Computed values

URhGa intermetallic (space group P-62m, #189) by LDA+SOC (remark: other calculations of this phase find no net moment) => net moment 1.17 μB/formula unit
barium osmium oxide (BaOsO3) (space group Pm-3m, #221) by r2SCAN meta-GGA => magnetic moment 0.00 μB per formula unit
τ-boride Nb2Co21B6 by DFT (PBE) => net magnetic moment 18.76 μB per formula unit
Nb12CrGa5C6 (space group Cm) by r2SCAN meta-GGA => magnetic moment 0.00 μB per formula unit